Computed values

CuHg2Te3 (space group Imm2) by r2SCAN+rVV10 => magnetic moment 0.00 μB per formula unit
CuCdAlTe₃ (space group I4̄2d) by r2SCAN+rVV10 => net moment 0.00 μB per formula unit
Hf₆Rh₃Au₄Sn₇ (space group C2) by DFT-r2SCAN => net magnetic moment 0.00 μB per formula unit
double perovskite LiSm₂OsO₆ by DFT-r2SCAN (remark: 4f moments left out) => total magnetic moment 0.00 μB per formula unit
Ni₄SnSiO₈ (space group F4̄3m) by r2SCAN+rVV10 (remark: another spin order may be lower) => net magnetic moment 8.00 μB/formula unit
Co7Si6O12Cl14 (space group P3) by r2SCAN+U+rVV10 => magnetic moment per formula unit 0.00 μB
Pb3Y4O12 (space group P-1) by DFT-r2SCAN => net magnetic moment per formula unit 0.00 μB
Fe₂Ru₅Si (space group Pbam) by DFT-PBEsol (remark: not the ground state) => total magnetic moment 3.45 μB per formula unit
Na₂SnS₃ (space group Cmc2₁) by r2SCAN+rVV10 => net magnetic moment 0.00 μB per formula unit
Rb3CuZrS4 (space group P2/c) by DFT-r2SCAN => total magnetic moment per formula unit 0.00 μB
Sr₃Mn₂NiO₉ (space group P3̄m1) by DFT-HSE06 (remark: another spin order may be lower) => net moment per formula unit 6.19 μB
MnFeGe (space group P6₃/mmc) by OFR2 (remark: other calculations of this phase find no net moment) => net magnetic moment 2.69 μB/formula unit